Calculations on SnLu2Te4 (space group No. 12) with r²SCAN+rVV10 yield a unit-cell volume (Z = 6) of 1376 Å³.
Calculations on CdBe2S3 (space group Cc) with DFT (PBEsol) yield a cell volume V of 409.8 Å³ and a number of atoms in the cell of 24.
With PET-MAD-S 1.6 (machine-learned potential), we obtain for K2Mg2PBi (space group No. 99) a volume of the unit cell (6 atoms) of 173.4 Å³.
Calculations on CuTaS3 (space group Amm2) with PET-OMat-S (machine-learned potential) yield a volume of the conventional unit cell (Z = 2) of 181.4 Å³.
With optB88-vdW, we obtain for Al2BaB2O7 (space group No. 155) a unit-cell volume (hexagonal axes) of 546.0 Å³, a number of formula units Z of 3 and a volume per atom of 15.17 Å³.
Calculations on Al2Hg3CdAg2S8 (space group No. 5) with DFT (PBEsol) yield a unit cell volume of 737.7 Å³ and a number of formula units Z of 2.
Calculations on FeCrO3 (space group R3c) with r²SCAN+U yield a cell volume (hexagonal axes, 30 atoms) of 297.6 Å³.
Calculations on MnS2 (space group No. 227) with DFT (PBEsol) yield a unit-cell volume of 815.3 Å³, a number of formula units Z of 16 and a volume per atom of 16.98 Å³.
With DFT (PBEsol), we obtain for InSc3O6 (space group No. 146) a unit cell volume (hexagonal axes, 30 atoms) of 354.9 Å³.
Calculations on VCu2LiSe2S2 (space group No. 3) with PET-OMat-S (machine-learned potential) yield a cell volume V of 182.0 Å³ and a number of atoms in the cell of 8.
Calculations on Ag3LaSb2 (space group No. 13) with r²SCAN+rVV10 yield a cell volume V (12 atoms) of 281.5 Å³ and a volume per atom of 23.46 Å³.
Calculations on TiHf2N3 (space group No. 139) with SevenNet-0 (machine-learned potential) yield a conventional cell volume (Z = 2) of 133.2 Å³.
Calculations on Ba3NaSbO6 (space group No. 167) with DFT (r2SCAN) yield a conventional cell volume (hexagonal axes) of 1095 Å³, a number of formula units Z of 6 and a volume per atom of 16.59 Å³.
Calculations on ordered PbHf0.5Ti0.5O3 (space group No. 99) with SCAN yield a cell volume V of 133.1 Å³ and a number of atoms in the cell of 10.
With DFT (r2SCAN), we obtain for CeCaF6 (space group No. 84) a unit-cell volume (16 atoms) of 226.6 Å³.
Calculations on Zr3SiO8 (space group I-42m) with vdW-DF yield a unit cell volume (Z = 2) of 270.5 Å³ and a volume per atom of 11.27 Å³.
With r²SCAN+rVV10+SOC, we obtain for PbZnLiNaSe4 (space group No. 7) a unit-cell volume (Z = 2) of 435.8 Å³.
With PBEsol+D3(BJ)-ATM+SOC, we obtain for Ga4P2AsSb (space group No. 25) a unit-cell volume of 176.4 Å³, a number of formula units Z of 1 and a volume per atom of 22.06 Å³.
With DFT (LDA), we obtain for TiC (space group I4/mmm) a conventional cell volume of 38.57 Å³ and a number of formula units Z of 2.
With DFT (r2SCAN), we obtain for Nb3Cr3N (space group Fd-3m) a unit cell volume (Z = 16) of 1505 Å³.
Calculations on Rh5Zr2Si (space group No. 55) with DFT (r2SCAN) yield a volume of the unit cell of 240.0 Å³ and a number of atoms in the cell of 16.
With r²SCAN+D3(BJ), we obtain for Bi3Ba2 (space group No. 71) a cell volume V (10 atoms) of 385.4 Å³.
With DFT (PBEsol), we obtain for Al7Zr2Ba2As (space group No. 164) a unit cell volume (12 atoms) of 287.3 Å³.
Calculations on Au4Pb2As3Sb (space group Cm) with PET-MAD-S 1.6 (machine-learned potential) yield a cell volume of 526.4 Å³ and a number of atoms in the cell of 20.